When non-crystalline SiZrON (39.7 at.% Si, 2.5 at.% Zr, 4 at.% O and 53.7 at.% N) is calculated with r²SCAN+rVV10 (remark: a learned potential made the glass), the mean Born charge (N) is -2.51 e, the mean Born charge (O) is -2.14 e, the mean Born charge (Si) is 3.32 e and the mean Born charge (Zr) is 4.56 e.
When K2AgZnBr5 [Cmc21] is calculated with r²SCAN+rVV10, the hole mass (along a) is 0.83 m_e and the hole mass (along c) is 6.6 m_e.
When orthorhombic silicon diphosphide [No. 55] is calculated with G₀W₀@r²SCAN, the calculated excess of the least direct gap over the band gap by G0W0, before the exciton is 0.00 eV.
We ran r²SCAN on Co3Ni3Pt [P63/m] and found that its states at the Fermi level per eV per atom of its element (Co 3d) is 0.77, its states at the Fermi level per eV per atom of its element (Ni 3d) is 0.98 and its states at the Fermi level per eV per atom of its element (Pt 5d) is 0.27.